Calculated properties

* TiWPt2Si4 [P4/mmm]: PBEsol+DMFT max. long-lived d moment (PM state) 0.139 μB, largest unscreened (instantaneous) d-shell local moment 1.635 μB
* NbTa3Si2 [Fmm2]: PBEsol+DMFT max. long-lived d moment (PM state) 0.077 μB, largest unscreened (instantaneous) d-shell local moment 1.723 μB, quasiparticle mass enhancement 1.026
* CoNiAl2 [Fm-3m]: PBEsol+DMFT max. long-lived d moment (PM state) 0.344 μB, largest unscreened (instantaneous) d-shell local moment 1.338 μB, quasiparticle mass enhancement 1.518
* NbVBr6 [Fm-3m], at 2 GPa: PBEsol+DMFT max. long-lived d moment (PM state) 2.906 μB, largest unscreened (instantaneous) d-shell local moment 3.025 μB
* Fe3Al [Fm-3m], Ag incorporated on the Fe sublattice (next to 8 Fe), 1/24 substitution: PBEsol+DMFT max. long-lived d moment (PM state) 2.322 μB, largest unscreened (instantaneous) d-shell local moment 2.616 μB
* TiTaWAl [F-43m]: PBEsol+DMFT max. long-lived d moment (PM state) 0.056 μB, largest unscreened (instantaneous) d-shell local moment 1.592 μB, quasiparticle mass enhancement 1.041
* RuCo2Ni2Al5 [Cm], (11-20) facet, 4.1 Å slab: PBEsol+DMFT max. long-lived d moment (PM state) 0.494 μB, largest unscreened (instantaneous) d-shell local moment 1.445 μB, quasiparticle mass enhancement 1.549
* Co10CuNi [Cm]: PBEsol+DMFT max. long-lived d moment (PM state) 0.909 μB, largest unscreened (instantaneous) d-shell local moment 1.639 μB, quasiparticle mass enhancement 2.294